Formula & Symmetry & System & Theory & Volume [Å^3/atom] \\
\hline
Al1 Mo1 O2 & No. 166 & P = 12 GPa & r²SCAN & 10.5 \\
ordered HfSSe0.5Te0.5 & No. 156 & - & r2SCAN+rVV10 & 25.1 \\
SrLa4Te6 & Cmcm & - & r2SCAN+rVV10 & 36.2 \\
ScTi5N6 & C2/m & - & r2SCAN+rVV10 & 9.7 \\